Calculated properties

| Compound | Functional | Energy gain upon self-trapping [eV] | Migration energy E_m [eV] | Optical depth (E_opt) [eV] |
|---|---|---|---|---|
| hole polaron in rutile-type SiO2 | VASP (tuned hybrid, single points) | -0.123 | 0.203 | 1.69 |